We ran DFT (r2SCAN) on Zr5Co2Bi2 (Cmce) and found that its formation energy is -0.33 eV/atom.

When Ba2LaFeO6 (Fm-3m) is calculated with r²SCAN+U, the mean Bader basin volume (Ba) is 22.9 Å³, the mean Bader basin volume (La) is 16.8 Å³, the mean Bader basin volume (Fe) is 6.3 Å³ and the mean Bader basin volume (O) is 13.3 Å³.

We ran an optimally tuned hybrid with spin-orbit coupling on Zn2CdMg2Se5 (I-4m2, tetragonal) and found that its calculated band gap is 3.02 eV.

When holes in SrCaZnSbP (Cmc21) is calculated with HSE06 + spin-orbit coupling, the Seebeck coefficient at 600 K (doping 1e+18 per cm³) is 428 μV/K, the Seebeck coefficient at 600 K (doping 1e+19 per cm³) is 241 μV/K and the Seebeck coefficient at 600 K (doping 1e+20 per cm³) is 91 μV/K.

We ran Stillinger-Weber (force field) on HgCd5S3Te3 (Cm, monoclinic) and found that its lowest optical phonon at the zone centre (negative if imaginary) is 49.94 cm⁻¹.

When Zr2N2O (I4/mmm, tetragonal) is calculated with DFT (LDA) (remark: doubtful: it includes the strain energy of another functional's geometry), the formation energy is -2.43 eV/atom.

We ran DFT (r2SCAN) on TaAlMg2N4 (Pmn21, orthorhombic) (at 300 K) and found that its median free path (heat carriers) is 380 nm, its median speed (heat carriers) is 3.6 km/s and its median lifetime (heat carriers) is 85 ps.

We ran r²SCAN with HSE06 band edges on sulfur on the zinc site in ZnDy2S4 (Pnma, orthorhombic) (in the growth that favours it most) and found that its formation energy with Fermi level at valence band top (charge +4) is 0.90 eV, its formation energy with Fermi level at valence band top (charge +2) is 0.14 eV, its formation energy with Fermi level at valence band top (charge +1) is 0.88 eV, its formation energy with Fermi level at valence band top (charge 0) is 1.83 eV, its formation energy with Fermi level at valence band top (charge -1) is 3.04 eV and its formation energy with Fermi level at valence band top (charge -2) is 4.41 eV.

When VMnF4 (P21/c, monoclinic) is calculated with r²SCAN+U, the mean Bader charge (Mn) is 1.66 e, the mean Bader charge (V) is 1.63 e and the mean Bader charge (F) is -0.82 e.

When beta-AuSe (C2/m) is calculated with HSE06 + spin-orbit coupling, the undoped Seebeck coefficient (best conducting, 300 K) is -109 μV/K, the undoped Seebeck coefficient (best conducting, 600 K) is -82 μV/K, the undoped Seebeck coefficient (best conducting, 900 K) is -68 μV/K, the undoped Seebeck coefficient (second, 300 K) is -145 μV/K, the undoped Seebeck coefficient (second, 600 K) is -102 μV/K and the undoped Seebeck coefficient (second, 900 K) is -84 μV/K.

When Zr5MgSb3 (P63/mcm, hexagonal) is calculated with DFT (r2SCAN), the plasma frequency is 2.65 eV, the rms Fermi velocity is 3.42 ×10⁵ m/s, the resistivity times mean free path is 25.7 ×10⁻¹⁶ Ω m², the lowest plasma frequency is 2.42 eV, the highest plasma frequency is 3.05 eV and the resistivity times mean free path along best axis is 20.5 ×10⁻¹⁶ Ω m².

When Ge substituting for Al in ThNiAl (P31m) (1 in 9) is calculated with DFT (PBEsol), the density of states within about 0.4 eV of the Fermi level is 0.620 states/eV per atom.